DFT results

According to DFT-r2SCAN, La2RuIr3Ga4 in P-4m2 has a main component V_zz of the EFG tensor at Ru of 13.9 ×10²¹ V/m² and a η of the EFG at Ru of 0.00.